Calculated properties

1. Ti3Fe2In in P4/mmm: r2SCAN ε′(633 nm) 1.9, imaginary part of the relative permittivity at 633 nm 24
2. La3Ni2Ru in P4/mmm: r2SCAN ε′(633 nm) -1.5, imaginary part of the relative permittivity at 633 nm 21
3. Ge3LaNi2 in I4/mmm: r2SCAN ε′(633 nm) -0.15, imaginary part of the relative permittivity at 633 nm 13
4. RhSb2Sc6 in P-62m: r2SCAN ε′(633 nm) 1.6, imaginary part of the relative permittivity at 633 nm 11
5. Mg2Pd4AuTe in R-3m: r2SCAN ε′(633 nm) -1.1, imaginary part of the relative permittivity at 633 nm 12
6. IrSi2Zr in Cmcm: r2SCAN ε′(633 nm) 0.52, imaginary part of the relative permittivity at 633 nm 15
7. RhCu2Zn in I-4m2: r2SCAN ε′(633 nm) -4.1, imaginary part of the relative permittivity at 633 nm 19
8. FeRh2Zr5 in Pbam: r2SCAN ε′(633 nm) 3.5, imaginary part of the relative permittivity at 633 nm 26
9. Mn3Nb2Zr in P4/mmm: r2SCAN ε′(633 nm) -0.09, imaginary part of the relative permittivity at 633 nm 18
10. BaGaIn4Mg2 in R-3m: r2SCAN ε′(633 nm) -17, imaginary part of the relative permittivity at 633 nm 25
11. Mg2Zr2Zn in I4/mmm: r2SCAN ε′(633 nm) -2.6, imaginary part of the relative permittivity at 633 nm 20
12. Ba2Sn2Bi in Cmmm: r²SCAN+rVV10 ε′(633 nm) 5.7, imaginary part of the relative permittivity at 633 nm 17
13. Ta2Fe3Ir in P63/mmc: r2SCAN ε′(633 nm) -0.69, imaginary part of the relative permittivity at 633 nm 29
14. Ca2NiZn in R3m: r²SCAN+rVV10 ε′(633 nm) -8.4, imaginary part of the relative permittivity at 633 nm 10
15. ScYZn2 in P4/mmm: r2SCAN ε′(633 nm) 2.6, imaginary part of the relative permittivity at 633 nm 18
16. AuIn2Mg2 in I4/mmm: r2SCAN ε′(633 nm) -35, imaginary part of the relative permittivity at 633 nm 13
17. Au8CaLa2 in C2/m: r2SCAN ε′(633 nm) -6.9, imaginary part of the relative permittivity at 633 nm 13
18. Pt5Si2Y in Immm: r2SCAN ε′(633 nm) 0.72, imaginary part of the relative permittivity at 633 nm 22
19. La3IrC4 in C2/m: r2SCAN ε′(633 nm) -1.6, imaginary part of the relative permittivity at 633 nm 9.2
20. AgMoZn2 in P4/mmm: r2SCAN ε′(633 nm) 0.14, imaginary part of the relative permittivity at 633 nm 22
21. Sr2Au7Bi in P-4m2: r2SCAN ε′(633 nm) -8.3, imaginary part of the relative permittivity at 633 nm 14
22. AuPt2Y3 in Cmmm: r2SCAN ε′(633 nm) -1.7, imaginary part of the relative permittivity at 633 nm 7.7
23. Pd9Sr2Y in R-3m: r2SCAN ε′(633 nm) -5.8, imaginary part of the relative permittivity at 633 nm 19
24. Al2MnNb in P4/mmm: r2SCAN ε′(633 nm) -0.65, imaginary part of the relative permittivity at 633 nm 21
25. Ge3La2PdRh4 in P-4m2: r2SCAN ε′(633 nm) -2.2, imaginary part of the relative permittivity at 633 nm 20
26. AgIn3Mg3Rh2 in P-62m: r2SCAN ε′(633 nm) -3.0, imaginary part of the relative permittivity at 633 nm 17
27. AsTe3 in R-3m: r²SCAN+rVV10 ε′(633 nm) -35, imaginary part of the relative permittivity at 633 nm 4.4
28. Bi3InTe4 in I4/mmm: r²SCAN+rVV10 ε′(633 nm) -13, imaginary part of the relative permittivity at 633 nm 19
29. Al7Ga4La3 in C2/m: r2SCAN ε′(633 nm) -7.1, imaginary part of the relative permittivity at 633 nm 28
30. ScZn2Ga3 in Cmmm: r2SCAN ε′(633 nm) -10, imaginary part of the relative permittivity at 633 nm 42
31. B2NiTi2 in Cmmm: r2SCAN ε′(633 nm) 8.1, imaginary part of the relative permittivity at 633 nm 19
32. Cu10HfLa in Pmmm: r2SCAN ε′(633 nm) -5.7, imaginary part of the relative permittivity at 633 nm 12